First-principles data

monoclinic AgV<sub>2</sub>O<sub>6</sub>H (space group C2/c, monoclinic)
functional: HSE06 hybrid DFT
calculated least direct gap: 3.26 eV
calculated band gap with spin-orbit coupling: 3.09 eV

ferroelectric orthorhombic HfO<sub>2</sub>(110) with a RuAl(110) overlayer
functional: r2SCAN+rVV10
remark: this method failed a lab check: work of separation
work of separation: 2.00 J/m²